Calculated properties

Q: What does r2SCAN give for LiCa₃PtO₆ (R3̄c, rhombohedral)?
A: The volume is 12 Å³ per atom.

Task: estimate the r2SCAN+rVV10 result for ordered ZrBr₁.₅Cl₁.₅ (Pm, monoclinic).
Answer: hole mass (along b) 0.086 m_e and hole mass (at 8° from [101]) 37 m_e